Se4 Sn3 Sr1 (Pm, monoclinic), free carriers (electrons)
functional: HSE06 + SOC
Seebeck coefficient at 600 K (doping 1e+18 per cm³): -545 μV/K
Seebeck coefficient at 600 K (doping 1e+19 per cm³): -351 μV/K
Seebeck coefficient at 600 K (doping 1e+20 per cm³): -172 μV/K
Seebeck coefficient at 600 K (doping 1e+21 per cm³): -58 μV/K

Hf2 O9 Sr3 Ti1 (P-3m1, trigonal), positive charge carriers (holes)
functional: r2SCAN + SOC
Seebeck coefficient at 600 K (doping 1e+18 per cm³): 805 μV/K
Seebeck coefficient at 600 K (doping 1e+19 per cm³): 607 μV/K
Seebeck coefficient at 600 K (doping 1e+20 per cm³): 409 μV/K
Seebeck coefficient at 600 K (doping 1e+21 per cm³): 214 μV/K

O1 P1 Y1 Zn1 (R-3m, rhombohedral), free carriers (electrons)
functional: r2SCAN + SOC
Seebeck coefficient at 600 K (doping 1e+18 per cm³): -703 μV/K
Seebeck coefficient at 600 K (doping 1e+19 per cm³): -505 μV/K
Seebeck coefficient at 600 K (doping 1e+20 per cm³): -308 μV/K
Seebeck coefficient at 600 K (doping 1e+21 per cm³): -124 μV/K

La3RhO6 (R-3), electrons
functional: r2SCAN + SOC
remark: The electrons are so heavy that they may hop rather than move in bands, which the calculation assumes
Seebeck coefficient at 600 K (doping 1e+18 per cm³): -812 μV/K
Seebeck coefficient at 600 K (doping 1e+19 per cm³): -614 μV/K
Seebeck coefficient at 600 K (doping 1e+20 per cm³): -415 μV/K
Seebeck coefficient at 600 K (doping 1e+21 per cm³): -212 μV/K

Al1 As2 K1 O7 (P-1, triclinic), positive charge carriers (holes)
functional: HSE06 + SOC
remark: The holes are so heavy that they may hop rather than move in bands, which the calculation assumes
Seebeck coefficient at 600 K (doping 1e+18 per cm³): 764 μV/K
Seebeck coefficient at 600 K (doping 1e+19 per cm³): 565 μV/K
Seebeck coefficient at 600 K (doping 1e+20 per cm³): 367 μV/K
Seebeck coefficient at 600 K (doping 1e+21 per cm³): 166 μV/K

S1 Sc2 Si1 (R-3m, rhombohedral), free carriers (electrons)
functional: r2SCAN + SOC
remark: The undoped crystal's own electrons and holes change the coefficient by 10 μV/K or more up to 10²¹ per cm³ at 300 K, up to 10²¹ at 600 K and up to 10²¹ at 900 K, and the second set's often at heavier doping and lower temperature too. Those values hang on the overlap, and on giving electrons and holes the same relaxation time. r2SCAN can close a real gap. HSE06 gives these bands no gap
Seebeck coefficient at 600 K (doping 1e+18 per cm³): -11 μV/K
Seebeck coefficient at 600 K (doping 1e+19 per cm³): -11 μV/K
Seebeck coefficient at 600 K (doping 1e+20 per cm³): -12 μV/K
Seebeck coefficient at 600 K (doping 1e+21 per cm³): -14 μV/K

As2 Mg2 Sr1 (P-3m1, trigonal), positive charge carriers (holes)
functional: r2SCAN + SOC
Seebeck coefficient at 600 K (doping 1e+18 per cm³): 593 μV/K
Seebeck coefficient at 600 K (doping 1e+19 per cm³): 396 μV/K
Seebeck coefficient at 600 K (doping 1e+20 per cm³): 211 μV/K
Seebeck coefficient at 600 K (doping 1e+21 per cm³): 86 μV/K

gallium sesquioxide (Pbcn, orthorhombic), free carriers (electrons)
functional: r2SCAN + SOC
Seebeck coefficient at 600 K (doping 1e+18 per cm³): -400 μV/K
Seebeck coefficient at 600 K (doping 1e+19 per cm³): -210 μV/K
Seebeck coefficient at 600 K (doping 1e+20 per cm³): -69 μV/K

O3 S1 Zn4 (I-42m, tetragonal), positive charge carriers (holes)
functional: r2SCAN + SOC
Seebeck coefficient at 600 K (doping 1e+18 per cm³): 766 μV/K
Seebeck coefficient at 600 K (doping 1e+19 per cm³): 568 μV/K
Seebeck coefficient at 600 K (doping 1e+20 per cm³): 371 μV/K
Seebeck coefficient at 600 K (doping 1e+21 per cm³): 185 μV/K

barium magnesium tantalum oxide (P-3m1, trigonal), positive charge carriers (holes)
functional: HSE06 + SOC
Seebeck coefficient at 600 K (doping 1e+18 per cm³): 805 μV/K
Seebeck coefficient at 600 K (doping 1e+19 per cm³): 606 μV/K
Seebeck coefficient at 600 K (doping 1e+20 per cm³): 408 μV/K
Seebeck coefficient at 600 K (doping 1e+21 per cm³): 211 μV/K

In1 Se3 Y1 Zn1 (Cmcm, orthorhombic), positive charge carriers (holes)
functional: HSE06 + SOC
Seebeck coefficient at 600 K (doping 1e+18 per cm³): 582 μV/K
Seebeck coefficient at 600 K (doping 1e+19 per cm³): 384 μV/K
Seebeck coefficient at 600 K (doping 1e+20 per cm³): 194 μV/K
Seebeck coefficient at 600 K (doping 1e+21 per cm³): 48 μV/K

C8HCsN4O2 (P-1, triclinic), positive charge carriers (holes)
functional: HSE06 + SOC
Seebeck coefficient at 600 K (doping 1e+18 per cm³): 741 μV/K
Seebeck coefficient at 600 K (doping 1e+19 per cm³): 543 μV/K
Seebeck coefficient at 600 K (doping 1e+20 per cm³): 344 μV/K
Seebeck coefficient at 600 K (doping 1e+21 per cm³): 146 μV/K